DFT results

PBEsol predicts that MnScH₅ [C2/c, monoclinic] has a volume of the unit cell of 190.7 Å³, a number of formula units Z of 4 and a volume per atom of 6.811 Å³. MACE-MPA-0 (machine-learned potential) gives PbHgRu₄ [P-6m2, hexagonal] a unit cell volume (6 atoms) of 98.75 Å³. PBEsol gives AlGaO₃ [R3c, rhombohedral] a conventional cell volume (hexagonal axes) of 273.4 Å³ and a number of atoms in the cell of 30. r²SCAN+U predicts that Ga2O3 [P21/m] has a conventional cell volume (20 atoms) of 221.8 Å³. HSE06 predicts that ZrPtZn [Cmcm] has a volume of the unit cell (12 atoms) of 209.1 Å³ and a volume per atom of 17.42 Å³. r²SCANh gives Zr3Ni3Sb4 [I-43d] a conventional cell volume of 745.2 Å³ and a number of atoms in the cell of 40. r²SCAN+rVV10 predicts that PdRb₂C₂ [P-3m1, trigonal] has a cell volume V of 129.2 Å³ and a number of atoms in the cell of 5. HSE06 predicts that NbHfO₃N [P2₁, monoclinic] has a cell volume V of 133.6 Å³, a number of atoms in the cell of 12 and a volume per atom of 11.13 Å³. optB88-vdW gives Pd₂AuSbSn [P3m1, trigonal] a unit-cell volume of 102.3 Å³ and a number of formula units Z of 1. r2SCAN gives K2PtP2 [Cmcm] a unit cell volume of 491.8 Å³ and a number of formula units Z of 4. PBEsol predicts that InAgS₂ [R3m, rhombohedral] has a volume of the conventional unit cell (hexagonal axes) of 288.7 Å³ and a number of formula units Z of 3. r²SCAN+U+rVV10 predicts that SnNi₃O₅ [Pca2₁, orthorhombic] has a volume of the unit cell of 728.6 Å³ and a number of formula units Z of 8.